Simulation summary

We ran HSE06+D3 on TlCl2Br in Cm and found that its unit-cell volume (16 atoms) is 494.5 Å³. We ran MACE-MPA-0 (machine-learned potential) on CoMoAs2 in P63/mmc and found that its unit-cell volume is 120.8 Å³ and its number of formula units Z is 2. When Heusler SnCo2Nb is calculated with r²SCAN, the unit-cell volume is 233.8 Å³ and the number of formula units Z is 4. We ran GGA-PBEsol on ordered Sn0.5Ge0.3Si0.2 in R3m and found that its unit-cell volume (hexagonal axes, 30 atoms) is 841.0 Å³. We ran DFT-LDA on C15 uranium dialuminide (remark: doubtful) and found that its unit-cell volume (Z = 8) is 424.2 Å³. We ran TPSS on SnMgPSb in I212121 and found that its unit-cell volume (Z = 4) is 478.1 Å³. When strontium lanthanum ruthenium oxide (Sr2LaRuO6) in R-3 is calculated with r²SCAN (remark: not the ground state), the unit-cell volume (hexagonal axes, Z = 3) is 443.5 Å³. We ran DFT-LDA on Sc2SeTe2 in R-3m and found that its unit-cell volume (hexagonal axes) is 380.4 Å³ and its number of formula units Z is 3.